{"formula": "NaC6", "sg": "#191", "xc": "r2SCAN+rVV10", "direction-averaged CLTE at 300 K (full QHA with r2SCAN) [10⁻⁶/K]": 23.9, "fraction of the positive contribution to thermal expansion canceled by modes with negative Grüneisen parameters at 300 K (r2SCAN) [%]": 1, "E·⟨αL⟩² (⟨αL⟩ from vdW-corrected r2SCAN at T = 300 K) [J/(m³ K²)]": 81.5}
{"formula": "ReW2La2SrN9", "sg": "#158", "xc": "r2SCAN", "direction-averaged CLTE at 300 K (full QHA with r2SCAN) [10⁻⁶/K]": 7.1, "fraction of the positive contribution to thermal expansion canceled by modes with negative Grüneisen parameters at 300 K (r2SCAN) [%]": 1}
{"formula": "aluminium", "xc": "r2SCAN", "direction-averaged CLTE at 300 K (full QHA with r2SCAN) [10⁻⁶/K]": 18.6, "fraction of the positive contribution to thermal expansion canceled by modes with negative Grüneisen parameters at 300 K (r2SCAN) [%]": 0.00, "lab value": "linear thermal expansion coefficient 23.9 10⁻⁶/K (fcc, 293 K)"}